First-principles data

Boltzmann equation in PET-OMat, on a structure that the potential relaxed and DFT didn't run on FeGeHO4 [#6], temperature: 300, grain: 20 finished: mean lattice thermal conductivity at 300 K by the Boltzmann equation in a learned potential = 15.03 W/(m K), lattice thermal conductivity in its best direction at 300 K by the Boltzmann equation in a learned potential = 21.67 W/(m K), lattice thermal conductivity in its worst direction at 300 K by the Boltzmann equation in a learned potential = 10.41 W/(m K), ratio of the best direction's lattice thermal conductivity to the worst's at 300 K by the Boltzmann equation in a learned potential = 2.08, mean lattice thermal conductivity with one isotope of each element at 300 K by the Boltzmann equation in a learned potential = 15.30 W/(m K), mean width of the phonons, as a share of their frequency, at 300 K by the Boltzmann equation in a learned potential = 1.46 %
Boltzmann equation in PET-OMat, on a structure that the potential relaxed and DFT didn't run on O4TaV [#77], temperature: 300 finished: mean lattice thermal conductivity at 300 K by the Boltzmann equation in a learned potential = 6.16 W/(m K), lattice thermal conductivity in its best direction at 300 K by the Boltzmann equation in a learned potential = 6.76 W/(m K), lattice thermal conductivity in its worst direction at 300 K by the Boltzmann equation in a learned potential = 5.85 W/(m K), ratio of the best direction's lattice thermal conductivity to the worst's at 300 K by the Boltzmann equation in a learned potential = 1.16, mean lattice thermal conductivity with one isotope of each element at 300 K by the Boltzmann equation in a learned potential = 6.16 W/(m K), mean width of the phonons, as a share of their frequency, at 300 K by the Boltzmann equation in a learned potential = 1.80 %
Boltzmann equation in PET-MAD, on a structure that the potential relaxed and DFT didn't run on AlAsBa2O8Sr2 [#7], temperature: 300 finished: mean lattice thermal conductivity at 300 K by the Boltzmann equation in a learned potential = 0.88 W/(m K), lattice thermal conductivity in its best direction at 300 K by the Boltzmann equation in a learned potential = 0.97 W/(m K), lattice thermal conductivity in its worst direction at 300 K by the Boltzmann equation in a learned potential = 0.78 W/(m K), ratio of the best direction's lattice thermal conductivity to the worst's at 300 K by the Boltzmann equation in a learned potential = 1.25, mean lattice thermal conductivity with one isotope of each element at 300 K by the Boltzmann equation in a learned potential = 0.88 W/(m K), mean width of the phonons, as a share of their frequency, at 300 K by the Boltzmann equation in a learned potential = 5.18 %
Boltzmann equation in PET-MAD, on a structure that the potential relaxed and DFT didn't run on AlAsO4 [I41md], temperature: 300 finished: mean lattice thermal conductivity at 300 K by the Boltzmann equation in a learned potential = 26.29 W/(m K), lattice thermal conductivity in its best direction at 300 K by the Boltzmann equation in a learned potential = 30.91 W/(m K), lattice thermal conductivity in its worst direction at 300 K by the Boltzmann equation in a learned potential = 23.98 W/(m K), ratio of the best direction's lattice thermal conductivity to the worst's at 300 K by the Boltzmann equation in a learned potential = 1.29, mean lattice thermal conductivity with one isotope of each element at 300 K by the Boltzmann equation in a learned potential = 26.32 W/(m K), mean width of the phonons, as a share of their frequency, at 300 K by the Boltzmann equation in a learned potential = 0.87 %